DFT results

Formula; Symmetry; Theory; Remark; Result
GaIn2Co3Sc6; Cmmm; r²SCAN; doubtful; "cell volume V (24 atoms) 444.3 Å³; volume per atom 18.51 Å³"
Zn3Tl2F8; R-3m; r²SCAN+rVV10; -; "cell volume V (hexagonal axes) 626.0 Å³; number of atoms in the cell 39"
MnSrO2; P4/mmm; r²SCAN+rVV10; -; "cell volume V 53.24 Å³; number of formula units Z 1; volume per atom 13.31 Å³"
Sn2S3Te; C2; r²SCAN; -; "cell volume V 387.0 Å³; number of formula units Z 2"
Al5C3N; P6_3/mmc; r²SCAN; -; "cell volume V 199.6 Å³; number of formula units Z 2; volume per atom 11.09 Å³"
VW2Si2; P4/mbm; SevenNet-0 (machine-learned potential); -; cell volume V (Z = 2) 142.8 Å³
Ca6P2N; P2_1/c; r²SCAN+rVV10; -; "cell volume V 450.9 Å³; number of atoms in the cell 18"
TaMgO3; P-1; r²SCAN; -; cell volume V (10 atoms) 110.7 Å³
Mo3Al4Ge2; C2; r²SCAN; -; cell volume V (Z = 2) 270.4 Å³
Ga4P2AsSb; Pmm2; GFN1-xTB (tight binding); -; "cell volume V 194.4 Å³; number of formula units Z 1"
tetragonal Fe2B; I4/mcm; SevenNet-l3i5 (machine-learned potential); -; "cell volume V 108.3 Å³; number of formula units Z 4"
Mo4SiCN2; Pmm2; r²SCAN; -; cell volume V (8 atoms) 90.96 Å³
hexagonal ZrO; -; GGA-PBEsol; -; cell volume V (6 atoms) 75.06 Å³
ZrCl3; P63/mcm; MACE-MPA-0 (a learned potential that was trained on PBE), at its own relaxed structure and not DFT's; -; "cell volume V 311.0 Å³; number of formula units Z 2"
HgGeSe; P2_1/m; r²SCAN+rVV10; -; cell volume V (Z = 2) 145.9 Å³
L12 Ir3Zr; -; GGA-PBE; -; "cell volume V 62.94 Å³; number of atoms in the cell 4; volume per atom 15.73 Å³"